Compound	Symmetry	System	Method	Remark	Result
ZnSrBaAs2	No. 36	-	r2SCAN	-	hole mass (harmonic mean over directions) 0.295 m_e
MnLa4OSe6	No. 186	-	r2SCAN and HSE06	-	electronic permittivity 7.32; ionic permittivity 15.6; refractive index 2.71; birefringence 0.028; reflectance below the gap 0.212; electronic polarisability 48.0 Å³ per formula unit
PtBa3	No. 65	-	r2SCAN+rVV10	-	cohesive energy 3.68 eV/atom; density 5.03 g/cm³
Sc4Se4TeS	No. 12	-	LMBJ	-	calculated band gap 1.6 eV
Zr2RuGa3	P63/mmc	-	r2SCAN	-	interband ε2 (3 eV) 17; interband ε2 (5 eV) 12
BaHfN2(001) (P4/nmm)/Ba2CaWO6(001) (I4/m) heterojunction	-	-	r2SCAN+rVV10 with HSE06 band edges	-	valence offset (film less substrate) 1.71 eV; conduction offset (film less substrate) -0.39 eV
rhombohedral alite (Ca3SiO5)	-	O self-interstitial	r2SCAN with HSE06 band edges	further charges may be stable; The perfect crystal gains by a distortion that a defect or a carrier set off in another calculation, so it is probably unstable at 0 K, and these numbers are for the undistorted form	transition level above valence band (0/-2) 2.08 eV; transition level below conduction band (0/-2) 2.74 eV
film of VRh3 on AlGaN2(000-1)	-	-	r2SCAN with HSE06 band edges	this method failed its lab check	electron barrier 1.66 eV; hole barrier 2.53 eV
ZrSiO4	No. 141	C(i) diffusion, zircon-type, q = +4	HSE06	-	migration barrier (along [0 0 1]) 2.08 eV
SC16 GaAs	-	at a temperature of 300 K	r2SCAN	-	frequency below which heat is carried (50%) 46 cm-1; frequency below which heat is carried (90%) 118 cm-1
Ca2ScMoO6	C2/m	-	r2SCAN+U	-	elastic constant (C44) 73.5 GPa; elastic constant (C55) 108 GPa; elastic constant (C66) 73.9 GPa; elastic constant (C15) -2.2 GPa; elastic constant (C25) -22.7 GPa; elastic constant (C35) -13.5 GPa
WNb3CN2	No. 44	-	r2SCAN	-	volume 12 Å³ per atom